Simulation summary

La2AlSbTe6 in Cm by r²SCAN+D3(BJ)-ATM -> volume of the conventional unit cell 725.5 Å³, number of atoms in the cell 20
YPd$_3$Bi$_3$ in C2/m by r²SCAN+rVV10 -> unit cell volume 649.6 Å³, number of formula units Z 4
ScGa$_2$AlO$_6$ in R3 by SevenNet-l3i5 (machine-learned potential) -> cell volume (hexagonal axes) 304.1 Å³, number of formula units Z 3
TiGe5 in P63/mmc by r2SCAN meta-GGA -> conventional cell volume (12 atoms) 228.0 Å³, volume per atom 19.00 Å³
ZrZnSi in P$\bar{6}$m2 by HISS -> cell volume V 49.41 Å³, number of atoms in the cell 3
In$_5$GaAl$_2$Sb$_8$ in Imm2 by DFT-LDA -> unit cell volume (32 atoms) 1012 Å³, volume per atom 31.63 Å³
InGa$_3$PSb$_2$As in Pmm2 by r2SCAN meta-GGA -> volume of the unit cell 211.6 Å³, number of formula units Z 1
MgHgZn$_8$Se$_6$Te$_4$ in C2 by SOGGA -> conventional cell volume 1010 Å³, number of formula units Z 2, volume per atom 25.26 Å³
Rh$_7$Cd in Fm$\bar{3}$m by WC -> unit cell volume (Z = 4) 455.3 Å³
LaIrSi in P213 by r2SCAN meta-GGA -> unit cell volume 263.6 Å³, number of formula units Z 4
La2Pd4Al3Sn in P-4m2 by r2SCAN meta-GGA -> volume of the conventional unit cell (Z = 1) 204.4 Å³
ScInN$_2$ in P$\bar{4}$m2 by r2SCAN meta-GGA -> unit cell volume 59.96 Å³, number of formula units Z 1
Pd$_{12}$Ga$_3$Al in P4/mmm by r2SCAN meta-GGA -> volume of the unit cell 233.9 Å³, number of atoms in the cell 16
Bi7CoSb24S48 in P1 by r²SCAN+rVV10 -> unit-cell volume 1991 Å³, number of formula units Z 1
SbB$_5$As$_4$O$_{20}$ in C2 by r²SCAN+rVV10 -> unit cell volume 691.2 Å³, number of atoms in the cell 60
Mn2Al3Si2 in Cm by r2SCAN meta-GGA -> unit-cell volume (14 atoms) 184.4 Å³
B$_3$N$_2$P in Imm2 by r2SCAN meta-GGA -> unit-cell volume 92.68 Å³, number of formula units Z 2
ScZr$_4$Cu in P4/mmm by r2SCAN meta-GGA -> unit cell volume 128.9 Å³, number of formula units Z 1, volume per atom 21.48 Å³
PtSnTe in Pca2$_1$ by r²SCAN+rVV10 -> cell volume V 276.7 Å³, number of atoms in the cell 12
Sn$_8$S$_7$Se in Fmm2 by DFT-LDA -> unit cell volume 1469 Å³, number of atoms in the cell 64
C40 WAl$_2$ by EAM (force field) -> volume of the unit cell 147.3 Å³, number of atoms in the cell 9, volume per atom 16.36 Å³
stannite-type Cu$_2$ZnGeTe$_4$ by r²SCAN+rVV10 -> volume of the conventional unit cell 428.2 Å³, number of atoms in the cell 16
zinc titanium nitride (ZnTiN$_2$) in Pna2$_1$ by r2SCAN meta-GGA -> cell volume 191.7 Å³, number of formula units Z 4
IrAu$_3$ in I4/mmm by PET-MAD-S 1.6 (machine-learned potential) -> conventional cell volume 132.4 Å³, number of atoms in the cell 8, volume per atom 16.55 Å³
Cu$_3$Ni in I4/mmm by WC -> unit cell volume (Z = 2) 87.87 Å³, volume per atom 10.98 Å³
ZrMn$_4$Al$_8$ in I4/mmm by DFT (PBEsol) -> conventional cell volume (26 atoms) 360.2 Å³, volume per atom 13.85 Å³
ZrTi$_3$N$_4$ in Pm$\bar{3}$m by DFT (PBEsol) -> cell volume 80.40 Å³, number of formula units Z 1
SrCa$_3$Se$_4$ in Imma by SOGGA -> cell volume 842.4 Å³, number of atoms in the cell 32, volume per atom 26.32 Å³
AgBaTeF in P4/nmm by r2SCAN meta-GGA -> cell volume V 200.6 Å³, number of formula units Z 2
K$_2$AuI in Fm$\bar{3}$m by HSE06 hybrid DFT -> unit cell volume 588.7 Å³, number of atoms in the cell 16
Ni$_{30}$OsSi$_9$ in Cm by r2SCAN meta-GGA -> cell volume V (Z = 2) 844.8 Å³
BaRhV$_2$O$_8$ in P$\bar{3}$ by r2SCAN meta-GGA -> volume of the conventional unit cell 173.0 Å³, number of formula units Z 1, volume per atom 14.42 Å³